Simulation summary

| crystal | space group | theory | remark | result |
|---|---|---|---|---|
| YC7I2 | C2/m, no. 12 | r²SCAN+rVV10 | - | net moment 0.00 μB/formula unit |
| Co4Si | I4/m, no. 87 | AM05 | - | net magnetic moment 4.60 μB per formula unit |
| NbVO5 | Pnma | r2SCAN | - | net moment per formula unit 0.00 μB |
| NbVO4 | I-4m2, no. 119 | HSE06 | another spin order may be lower | total magnetic moment 2.00 μB per formula unit |
| AlCuPu | Imma, no. 74 | r2SCAN | - | magnetic moment 0.00 μB per formula unit |
| AuPdO2 | P6_3/mmc, no. 194 | r2SCAN | - | total spin moment 0.00 μB/formula unit |
| Bi2V3Hf | Cmcm, no. 63 | optPBE-vdW | doubtful; another spin order may be lower | net magnetic moment per formula unit 0.92 μB |
| sodium gallium hydride | P2_1/c, no. 14 | r²SCANh | - | net moment 0.00 μB per formula unit |
| LuFe4Ge2 | Pnnm | PBE | - | net moment 0.00 μB/formula unit |
| AgSbI6 | P-31c, no. 163 | r²SCAN+rVV10 | - | total spin moment 0.00 μB/formula unit |
| Ir2NdP2 | P4/nmm, no. 129 | r2SCAN | 4f moments left out | net magnetic moment per formula unit 0.00 μB |
| TaRe | Fd-3m | PBE | - | net moment per formula unit 0.00 μB |
| CrTeO4F | C2/c | r2SCAN | - | magnetic moment 0.00 μB per formula unit |
| VTi6O12 | P1, no. 1 | HSE06 | - | net magnetic moment 0.00 μB per formula unit |
| NbTi4N4 | I4/m, no. 87 | r2SCAN | - | magnetic moment per formula unit 0.00 μB |
| MgCu2SiTe3S | Cm, no. 8 | r²SCAN+rVV10 | - | total spin moment 0.00 μB/formula unit |